1. RhNi4Cu4 [I4/mmm]: WC total spin moment 1.00 μB per formula unit
2. CuGdO$_{3}$ [R-3c, No. 167]: r2SCAN+U total spin moment 0.00 μB per formula unit
3. WSrN$_{3}$ [P2$_{1}$/c, No. 14]: r2SCAN meta-GGA total spin moment 0.00 μB per formula unit
4. PuSe [Pm-3m]: GGA-PBEsol (remark: another spin order may be lower) total spin moment 5.94 μB per formula unit
5. Na5Li3Fe2O10 [P-1]: r2SCAN+U total spin moment 0.00 μB per formula unit
6. SrCa4Ni5B5N5 [P4/n]: r2SCAN+rVV10 total spin moment 0.00 μB per formula unit
7. Zr$_{2}$CO [R-3m, No. 166]: r2SCAN meta-GGA total spin moment 0.00 μB per formula unit
8. CuCo$_{9}$WTa [R3m, No. 160]: DFT-LDA (remark: another spin order may be lower) total spin moment 8.08 μB per formula unit